DFT results

According to r2SCAN, Ti3Te3S (space group P21/m) has an occupation n_3p per S atom of 4.6 and a centre of gravity of the occupied S 3p states with respect to the Fermi energy of -6.16 eV. At the r2SCAN level, La12AgAl3 (space group P4/mmm) shows a principal component of the electric field gradient at the silver site of 0.34 ×10²¹ V/m² and an EFG asymmetry (Ag) of 0.00. According to r2SCAN, hexagonal SnZnTi4N2 (space group P-6m2) has a rigidity modulus of 95.0 GPa, an E of 236 GPa, a transverse contraction ratio of 0.24, a crystallographic density Dx of 6.14 g/cm^3, a bulk modulus of 153 GPa and an A^U of 0.02. At the r2SCAN+rVV10 level, Ba3Te2 (space group R-3m) (remark: metallic, and in good metals electrons carry most of the heat) shows a K/G of 2.14, a longitudinal wave velocity of 2.77 km/s, a vt of 1.48 km/s, an average acoustic velocity of 1.66 km/s, a TD of 134 K and a minimal lattice thermal conductivity (k_min) of 0.23 W/m-K. According to PBEsol, monoclinic Mo2TiZrC4(010) surface (space group C2/m) (6.2 Å film) has a near-Fermi-level density of states (DOS, window half-width ≈ 0.2 eV) of 0.549 states/eV per atom. At the r2SCAN level, SiGe9 (space group I-4m2) shows a V/N of 22.5 Å³ per atom. At the r2SCAN level, orthorhombic In4YN5 (space group Cmc21) shows a formation energy of -0.42 eV per atom. According to r2SCAN, In2Ga2PSb3 (space group P3m1) (-2.4% biaxial strain in the (0001) plane) has a cell length a of 4.256 Å, a c-axis length of 14.62 Å, a crystallographic density Dx of 5.539 g/cm^3, a mean nearest-neighbour distance of 2.624 Å, a shortest P–neighbor distance in the first coordination shell of 2.543 Å and a maximum first-shell P–neighbour separation r_max of 2.554 Å.